DFT results

SrSnSO6 (P312) by DFT-PBEsol => single-crystal elastic constant C33 128.1 GPa, single-crystal elastic constant C44 42.47 GPa, Poisson's ratio (Hill) 0.301, longitudinal wave velocity of the polycrystalline aggregate 6.107 km/s, shear sound speed (polycrystalline) 3.261 km/s, θD from the mean sound velocity 463.9 K